DFT results

Compound & Symmetry & Theory & Remark & Result \\
\hline
ordered Mg₀.₅Hg₀.₅SiAs₂ & I4̄, tetragonal & HSE06+SOC & - & intrinsic thermopower at 900 K with a scattering rate proportional to the density of states -798 μV K⁻¹ \\
ordered MgGeAs₁.₅P₀.₅ & C2, monoclinic & r2SCAN+SOC & - & intrinsic thermopower at 900 K with a scattering rate proportional to the density of states -181 μV K⁻¹ \\
PdSnSe₄ & C2/m, monoclinic & r2SCAN+SOC & The undoped crystal's own electrons and holes change the coefficient by 10 μV/K or more up to 10¹⁹ per cm³ at 300 K, up to 10¹⁹ at 600 K and up to 10²⁰ at 900 K, and the second set's often at heavier doping and lower temperature too. Those values, of which some even have their sign reversed, hang on the gap, and on giving electrons and holes the same relaxation time. r2SCAN usually makes a gap too narrow. HSE06 gives these bands a gap of 0.32 eV & intrinsic thermopower at 300 K with a scattering rate proportional to the density of states 192 μV K⁻¹; intrinsic thermopower at 600 K with a scattering rate proportional to the density of states 128 μV K⁻¹; intrinsic thermopower at 900 K with a scattering rate proportional to the density of states 101 μV K⁻¹ \\
ordered Sb₂Se₀.₇₅S₂.₂₅ & P1̄, triclinic & HSE06 & - & intrinsic thermopower at 900 K with a scattering rate proportional to the density of states -880 μV K⁻¹ \\
Cu₃PSe₄ & I4̄2m, tetragonal & HSE06+SOC & - & intrinsic thermopower at 600 K with a scattering rate proportional to the density of states -391 μV K⁻¹; intrinsic thermopower at 900 K with a scattering rate proportional to the density of states -272 μV K⁻¹ \\
ordered Mg₀.₂Hg₀.₄Cd₀.₄Se & I4̄m2, tetragonal & HSE06+SOC & - & intrinsic thermopower at 600 K with a scattering rate proportional to the density of states -716 μV K⁻¹; intrinsic thermopower at 900 K with a scattering rate proportional to the density of states -470 μV K⁻¹ \\
zinc-blende CdTe & F-43m & HSE06+SOC & - & intrinsic thermopower at 900 K with a scattering rate proportional to the density of states -707 μV K⁻¹ \\
SrLaAsTe & R3m, rhombohedral & HSE06+SOC & - & intrinsic thermopower at 600 K with a scattering rate proportional to the density of states 195 μV K⁻¹; intrinsic thermopower at 900 K with a scattering rate proportional to the density of states 11 μV K⁻¹ \\
Ag₂GeTe₃ & Cc, monoclinic & HSE06+SOC & - & intrinsic thermopower at 300 K with a scattering rate proportional to the density of states -474 μV K⁻¹; intrinsic thermopower at 600 K with a scattering rate proportional to the density of states -245 μV K⁻¹; intrinsic thermopower at 900 K with a scattering rate proportional to the density of states -170 μV K⁻¹ \\
GeAs₂Te₄ & R3̄m, rhombohedral & r2SCAN+SOC & The undoped crystal's own electrons and holes change the coefficient by 10 μV/K or more up to 10¹⁸ per cm³ at 300 K, up to 10¹⁹ at 600 K and up to 10²⁰ at 900 K, and the second set's often at heavier doping and lower temperature too. Those values, of which some even have their sign reversed, hang on the gap, and on giving electrons and holes the same relaxation time. r2SCAN usually makes a gap too narrow. HSE06 gives these bands a gap of 0.31 eV & intrinsic thermopower at 300 K with a scattering rate proportional to the density of states -65 μV K⁻¹ \\
6R-CaGe2 & R-3m & r2SCAN+SOC & The undoped crystal's own electrons and holes change the coefficient by 10 μV/K or more up to 10²⁰ per cm³ at 300 K, up to 10²⁰ at 600 K and up to 10²⁰ at 900 K, and the second set's often at heavier doping and lower temperature too. Those values, of which some even have their sign reversed, hang on the overlap, and on giving electrons and holes the same relaxation time. r2SCAN can close a real gap. HSE06 gives these bands no gap & intrinsic thermopower at 300 K with a scattering rate proportional to the density of states 48 μV K⁻¹; intrinsic thermopower at 600 K with a scattering rate proportional to the density of states 71 μV K⁻¹; intrinsic thermopower at 900 K with a scattering rate proportional to the density of states 64 μV K⁻¹ \\
wurtzite BP & - & HSE06+SOC & - & intrinsic thermopower at 900 K with a scattering rate proportional to the density of states -133 μV K⁻¹ \\
Ag₆SeSF₂ & P1, triclinic & HSE06+SOC & - & intrinsic thermopower at 900 K with a scattering rate proportional to the density of states -667 μV K⁻¹ \\
ThSe₂ & Pnma, orthorhombic & r2SCAN+SOC & The undoped crystal's own electrons and holes change the coefficient by 10 μV/K or more up to 10¹⁸ per cm³ at 900 K, and the second set's often at heavier doping and lower temperature too. Those values hang on the gap, and on giving electrons and holes the same relaxation time. r2SCAN usually makes a gap too narrow. HSE06 gives these bands a gap of 1.03 eV & intrinsic thermopower at 600 K with a scattering rate proportional to the density of states 82 μV K⁻¹; intrinsic thermopower at 900 K with a scattering rate proportional to the density of states -64 μV K⁻¹ \\
BaLaCuTeS2 & Cmcm & r2SCAN+SOC & The undoped crystal's own electrons and holes change the coefficient by 10 μV/K or more up to 10¹⁸ per cm³ at 900 K, and the second set's often at heavier doping and lower temperature too. Those values hang on the gap, and on giving electrons and holes the same relaxation time. r2SCAN usually makes a gap too narrow. HSE06 gives these bands a gap of 1.60 eV & intrinsic thermopower at 600 K with a scattering rate proportional to the density of states -518 μV K⁻¹; intrinsic thermopower at 900 K with a scattering rate proportional to the density of states -404 μV K⁻¹ \\
BaSrMgAsP & Cmc2₁, orthorhombic & r2SCAN+SOC & - & intrinsic thermopower at 600 K with a scattering rate proportional to the density of states -797 μV K⁻¹; intrinsic thermopower at 900 K with a scattering rate proportional to the density of states -614 μV K⁻¹ \\